Task: estimate the vdW-DF result for B2CoLaRu (I-4m2).
Answer: mean density of states in a window of roughly ±0.2 eV centred on E_F 0.351 states/eV per atom